Calculated properties

formula & symmetry & system & functional & result \\
\hline
GeSiO4 & P3121, trigonal & point defect P_Si, in the growth that favours it most & r2SCAN with HSE06 band edges & formation energy with Fermi level at valence band top (charge +1) -3.66 eV; formation energy with Fermi level at valence band top (charge 0) 1.96 eV; formation energy with Fermi level at valence band top (charge -1) 7.21 eV \\
VZnAgO4 & I-4, tetragonal & point defect F_O, in equilibrium with the phases into which the crystal would decompose & r2SCAN with HSE06 band edges & formation energy with Fermi level at valence band top (charge 0) 2.01 eV; formation energy with Fermi level at valence band top (charge -1) 5.58 eV \\